Calculated properties

Compound; Symmetry; System; Method; Result
ordered W0.5Mo0.5Pt; P4/mmm, no. 123; -; EAM (force field); lowest zone-center optical phonon frequency (negative if imaginary) 64.94 cm-1
LaAuSn; P6_3mc, no. 186; under biaxial strain of +2% in the (0001) plane, other dimensions fixed; DFT (r2SCAN); lowest zone-center optical phonon frequency (negative if imaginary) 45.41 cm-1
LaCu2Ga3; P6/mmm, no. 191; -; DFT (LDA); lowest zone-center optical phonon frequency (negative if imaginary) 77.91 cm-1
Pd4Ni; I4/mmm, no. 139; uniaxially strained by -2% along [110]; MEAM (force field); lowest zone-center optical phonon frequency (negative if imaginary) 76.22 cm-1
TiTa2C2; Immm; -; DFT (r2SCAN); lowest zone-center optical phonon frequency (negative if imaginary) 158.3 cm-1
ordered GaP0.4As0.6; C2, no. 5; -; GFN1-xTB (tight binding); lowest zone-center optical phonon frequency (negative if imaginary) 79.41 cm-1
InNiF6; R-3; +3% uniaxial strain along [0001]; DFT (r2SCAN); lowest zone-center optical phonon frequency (negative if imaginary) 135.4 cm-1
Li2SrS2; P-3m1; -; PET-OMat-S (machine-learned potential); "lowest zone-center optical phonon frequency (negative if imaginary) 147.1 cm-1; average lattice thermal conductivity at 300 K 4.876 W/(m K); κph(300 K) perpendicular to the c axis 4.944 W/(m K); κph ∥ c at 300 K 4.740 W/(m K); directionally averaged lattice thermal conductivity at 300 K without isotope scattering 4.916 W/(m K)"